Simulation summary

LiMgInO3 [Imm2] by DFT-r2SCAN => principal component of the electric field gradient at the lithium site -0.079 ×10²¹ V/m², asymmetry parameter of the electric field gradient at Li 0.32, magnitude of e²qQ/h at the Li site 0.076 MHz, highest pure quadrupole resonance frequency of lithium 0.039 MHz, principal component of the electric field gradient at the magnesium site 0.32 ×10²¹ V/m², asymmetry parameter of the electric field gradient at Mg 0.95
orthorhombic Y3MgCuAu2In2 [Amm2, no. 38] by DFT-r2SCAN => principal component of the electric field gradient at the magnesium site 0.26 ×10²¹ V/m², magnitude of e²qQ/h at the Mg site 1.27 MHz, highest pure quadrupole resonance frequency of magnesium 0.375 MHz, principal component of the electric field gradient at the copper site 1.97 ×10²¹ V/m², asymmetry parameter of the electric field gradient at Cu 0.50
GeV(BO3)2 [R-3] by r2SCAN+U => principal component of the electric field gradient at the oxygen site -9.03 ×10²¹ V/m², asymmetry parameter of the electric field gradient at O 0.79, magnitude of e²qQ/h at the O site 5.59 MHz, highest pure quadrupole resonance frequency of oxygen 1.53 MHz
hexagonal Ra2Zn2Sb2O [P63/mmc, no. 194] by r2SCAN+rVV10 => principal component of the electric field gradient at the zinc site -1.60 ×10²¹ V/m², asymmetry parameter of the electric field gradient at Zn 0.00, magnitude of e²qQ/h at the Zn site 4.72 MHz, highest pure quadrupole resonance frequency of zinc 1.42 MHz, principal component of the electric field gradient at the antimony site -20.7 ×10²¹ V/m², asymmetry parameter of the electric field gradient at Sb 0.00
Bi2W2O9 [Pbcn] by DFT-r2SCAN => principal component of the electric field gradient at the bismuth site -41.1 ×10²¹ V/m², asymmetry parameter of the electric field gradient at Bi 0.44, magnitude of e²qQ/h at the Bi site 419 MHz, highest pure quadrupole resonance frequency of bismuth 68.8 MHz, principal component of the electric field gradient at the tungsten site -27.8 ×10²¹ V/m², asymmetry parameter of the electric field gradient at W 0.49
tetragonal K3Mn2Cl2F5 [I4/mmm, no. 139] by r2SCAN+U => principal component of the electric field gradient at the manganese site -0.57 ×10²¹ V/m², asymmetry parameter of the electric field gradient at Mn 0.00, magnitude of e²qQ/h at the Mn site 4.53 MHz, highest pure quadrupole resonance frequency of manganese 1.36 MHz, principal component of the electric field gradient at the chlorine site 5.07 ×10²¹ V/m², asymmetry parameter of the electric field gradient at Cl 0.00
trigonal LaScMoO6 [P312, no. 149] by DFT-r2SCAN => principal component of the electric field gradient at the lanthanum site -3.73 ×10²¹ V/m², asymmetry parameter of the electric field gradient at La 0.00, magnitude of e²qQ/h at the La site 18.6 MHz, highest pure quadrupole resonance frequency of lanthanum 3.98 MHz, principal component of the electric field gradient at the scandium site 1.08 ×10²¹ V/m², asymmetry parameter of the electric field gradient at Sc 0.00
tetragonal La2CoZnSb [P4/mmm, no. 123] by r2SCAN+rVV10 => principal component of the electric field gradient at the lanthanum site 18.4 ×10²¹ V/m², asymmetry parameter of the electric field gradient at La 0.63, magnitude of e²qQ/h at the La site 91.6 MHz, highest pure quadrupole resonance frequency of lanthanum 18.8 MHz, principal component of the electric field gradient at the cobalt site -18.1 ×10²¹ V/m², asymmetry parameter of the electric field gradient at Co 0.00
gamma-ammonium fluorosilicate by r2SCAN+rVV10 => principal component of the electric field gradient at the silicon site 0.024 ×10²¹ V/m², asymmetry parameter of the electric field gradient at Si 0.00
orthorhombic Cs2CuBr2Cl2 [Cmce, no. 64] by r2SCAN+U+rVV10 => principal component of the electric field gradient at the cesium site 1.81 ×10²¹ V/m², asymmetry parameter of the electric field gradient at Cs 0.02, magnitude of e²qQ/h at the Cs site 0.150 MHz, highest pure quadrupole resonance frequency of cesium 0.032 MHz, principal component of the electric field gradient at the copper site -10.4 ×10²¹ V/m², asymmetry parameter of the electric field gradient at Cu 0.08
tetragonal Ca2RhAu3Ge4 [P-4m2, no. 115] by DFT-r2SCAN => principal component of the electric field gradient at the calcium site 0.68 ×10²¹ V/m², asymmetry parameter of the electric field gradient at Ca 0.59, magnitude of e²qQ/h at the Ca site 0.674 MHz, highest pure quadrupole resonance frequency of calcium 0.139 MHz, principal component of the electric field gradient at the rhodium site -1.41 ×10²¹ V/m², asymmetry parameter of the electric field gradient at Rh 0.00
orthorhombic VMnPd4 [Pmmm, no. 47] by DFT-r2SCAN => principal component of the electric field gradient at the vanadium site 2.99 ×10²¹ V/m², asymmetry parameter of the electric field gradient at V 0.46, magnitude of e²qQ/h at the V site 3.75 MHz, highest pure quadrupole resonance frequency of vanadium 0.787 MHz, principal component of the electric field gradient at the manganese site 2.43 ×10²¹ V/m², asymmetry parameter of the electric field gradient at Mn 0.59
cubic Rb2RhCl6 [Fm-3m, no. 225] by r2SCAN+rVV10 => principal component of the electric field gradient at the rubidium site 0.00 ×10²¹ V/m², principal component of the electric field gradient at the rhodium site 0.00 ×10²¹ V/m², principal component of the electric field gradient at the chlorine site 19.9 ×10²¹ V/m², asymmetry parameter of the electric field gradient at Cl 0.00, magnitude of e²qQ/h at the Cl site 39.4 MHz, highest pure quadrupole resonance frequency of chlorine 19.7 MHz
Mg8Mn [I4/mmm] by DFT-r2SCAN => principal component of the electric field gradient at the manganese site -0.02 ×10²¹ V/m²
orthorhombic BaRhO2 [Cmcm, no. 63] by DFT-r2SCAN => principal component of the electric field gradient at the barium site -13.6 ×10²¹ V/m², asymmetry parameter of the electric field gradient at Ba 0.73, magnitude of e²qQ/h at the Ba site 77.6 MHz, highest pure quadrupole resonance frequency of barium 42.1 MHz, principal component of the electric field gradient at the oxygen site -8.07 ×10²¹ V/m², asymmetry parameter of the electric field gradient at O 0.21
hexagonal Sc3NiRu2Ga3 [P-62m, no. 189] by DFT-r2SCAN => principal component of the electric field gradient at the scandium site 1.97 ×10²¹ V/m², asymmetry parameter of the electric field gradient at Sc 0.42, magnitude of e²qQ/h at the Sc site 10.5 MHz, highest pure quadrupole resonance frequency of scandium 2.21 MHz, principal component of the electric field gradient at the nickel site 4.50 ×10²¹ V/m², asymmetry parameter of the electric field gradient at Ni 0.00